Calculated properties

Calculations on Hf4BN3 in Pm-3m with a learned potential, harmonic, at constant volume, without any electrons' part, on a structure that the potential relaxed and DFT didn't yield a harmonic heat capacity at 298 K by a learned potential of 154.4 J/(mol K).
With PET-OMat, harmonic, at constant volume, on a structure that the potential relaxed and DFT didn't, we obtain for LiGdHfO4 in Pnnm a harmonic heat capacity at 298 K by a learned potential of 137.9 J/(mol K).
Calculations on Bi2Cu2Se5 in R-3m with PET-MAD, harmonic, at constant volume, on a structure that the potential relaxed and DFT didn't yield a harmonic heat capacity at 298 K by a learned potential of 217.8 J/(mol K).
Calculations on ScRu3Au in P2_1/c with PET-MAD, harmonic, at constant volume, on a structure that the potential relaxed and DFT didn't yield a harmonic heat capacity at 298 K by a learned potential of 117.5 J/(mol K).
With a learned potential, harmonic, at constant volume, without any electrons' part, on a structure that the potential relaxed and DFT didn't, we obtain for Nb4Al4Si4C11 in R-3m a harmonic heat capacity at 298 K by a learned potential of 363 J/(mol K).
Calculations on La2MgGeO6 in R-3 with a learned potential, harmonic, at constant volume, on a structure that the potential relaxed and DFT didn't yield a harmonic heat capacity at 298 K by a learned potential of 191 J/(mol K).
Calculations on ZnGa2SiO6 in P2/m with PET-MAD, harmonic, at constant volume, on a structure that the potential relaxed and DFT didn't yield a harmonic heat capacity at 298 K by a learned potential of 176 J/(mol K).
With a learned potential, harmonic, at constant volume, without any electrons' part, on a structure that the potential relaxed and DFT didn't, we obtain for Cu2GeTeS2 in Imm2 a harmonic heat capacity at 298 K by a learned potential of 137.4 J/(mol K).
With a learned potential, harmonic, at constant volume, without any electrons' part, on a structure that the potential relaxed and DFT didn't, we obtain for BaInO in Pbcm a harmonic heat capacity at 298 K by a learned potential of 71.4 J/(mol K).
Calculations on CaMnTiN3 in Cmcm with PET-OMat, harmonic, at constant volume, on a structure that the potential relaxed and DFT didn't yield a harmonic heat capacity at 298 K by a learned potential of 118.2 J/(mol K).
Calculations on Ba2Nd7P6 in R-3m (element: Ba) with a learned potential, harmonic, at constant volume, without any electrons' part, on a structure that the potential relaxed and DFT didn't yield a harmonic heat capacity at 298 K by a learned potential of 352 J/(mol K).
Calculations on Cu2SnTaTe5 in P2 with PET-MAD, harmonic, at constant volume, on a structure that the potential relaxed and DFT didn't yield a harmonic heat capacity at 298 K by a learned potential of 217.8 J/(mol K).
With a learned potential, harmonic, at constant volume, without any electrons' part, on a structure that the potential relaxed and DFT didn't, we obtain for ferropseudobrookite (FeTi2O5) a harmonic heat capacity at 298 K by a learned potential of 148.8 J/(mol K).
Calculations on Ru2Cu3 in P2/m with PET-MAD, harmonic, at constant volume, on a structure that the potential relaxed and DFT didn't yield a harmonic heat capacity at 298 K by a learned potential of 117.5 J/(mol K).
Calculations on ScSbSe2 in P2_1/m with PET-MAD, harmonic, at constant volume, on a structure that the potential relaxed and DFT didn't yield a harmonic heat capacity at 298 K by a learned potential of 95.2 J/(mol K).
With a learned potential, harmonic, at constant volume, without any electrons' part, on a structure that the potential relaxed and DFT didn't, we obtain for Sr4CaO5 in R-3m a harmonic heat capacity at 298 K by a learned potential of 220 J/(mol K).
With PET-MAD, harmonic, at constant volume, on a structure that the potential relaxed and DFT didn't, we obtain for Y3NiHfN5 in P2_1/c a harmonic heat capacity at 298 K by a learned potential of 197 J/(mol K).
With PET-MAD, harmonic, at constant volume, on a structure that the potential relaxed and DFT didn't, we obtain for TaNF2 in P2_1/c a harmonic heat capacity at 298 K by a learned potential of 76.4 J/(mol K).
With PET-MAD, harmonic, at constant volume, on a structure that the potential relaxed and DFT didn't, we obtain for Ag3SbO3 in P-31m a harmonic heat capacity at 298 K by a learned potential of 144.2 J/(mol K).
Calculations on Ta7Si in C2/m with PET-MAD, harmonic, at constant volume, on a structure that the potential relaxed and DFT didn't yield a harmonic heat capacity at 298 K by a learned potential of 188.8 J/(mol K).
Calculations on Sr3Fe2O5 in Immm with a learned potential, harmonic, at constant volume, on a structure that the potential relaxed and DFT didn't yield a harmonic heat capacity at 298 K by a learned potential of 213 J/(mol K).
Calculations on YZnGaO4 in Pnma with PET-MAD, harmonic, at constant volume, on a structure that the potential relaxed and DFT didn't yield a harmonic heat capacity at 298 K by a learned potential of 138.6 J/(mol K).
Calculations on Ca4HfAs4 in P2_12_12_1 with PET-MAD, harmonic, at constant volume, on a structure that the potential relaxed and DFT didn't yield a harmonic heat capacity at 298 K by a learned potential of 213.3 J/(mol K).
With a learned potential, harmonic, at constant volume, on a structure that the potential relaxed and DFT didn't, we obtain for BNSO3F4 in P-1 a harmonic heat capacity at 298 K by a learned potential of 178 J/(mol K).
With a learned potential, harmonic, at constant volume, without any electrons' part, on a structure that the potential relaxed and DFT didn't, we obtain for MgZnO2 in Pna2_1 a harmonic heat capacity at 298 K by a learned potential of 74.8 J/(mol K).
With a learned potential, harmonic, at constant volume, without any electrons' part, on a structure that the potential relaxed and DFT didn't, we obtain for Ni3Ge2 in Pnma a harmonic heat capacity at 298 K by a learned potential of 116.0 J/(mol K).
With PET-OMat, harmonic, at constant volume, on a structure that the potential relaxed and DFT didn't, we obtain for Gd2Ni2O5 in R32 a harmonic heat capacity at 298 K by a learned potential of 188.1 J/(mol K).
With PET-MAD, harmonic, at constant volume, on a structure that the potential relaxed and DFT didn't, we obtain for SrZnO in P4/nmm a harmonic heat capacity at 298 K by a learned potential of 69.3 J/(mol K).
Calculations on Sc2Ge5 in Pmmn with PET-MAD, harmonic, at constant volume, on a structure that the potential relaxed and DFT didn't yield a harmonic heat capacity at 298 K by a learned potential of 165.2 J/(mol K).
With a learned potential, harmonic, at constant volume, without any electrons' part, on a structure that the potential relaxed and DFT didn't, we obtain for Mo6CuGe in Pm-3 (element: Ge) a harmonic heat capacity at 298 K by a learned potential of 184.8 J/(mol K).
With a learned potential, harmonic, at constant volume, without any electrons' part, on a structure that the potential relaxed and DFT didn't, we obtain for SbSe2 in P-3m1 a harmonic heat capacity at 298 K by a learned potential of 72.6 J/(mol K).
Calculations on Hf6Al7 in R-3m with a learned potential, harmonic, at constant volume, without any electrons' part, on a structure that the potential relaxed and DFT didn't yield a harmonic heat capacity at 298 K by a learned potential of 296 J/(mol K).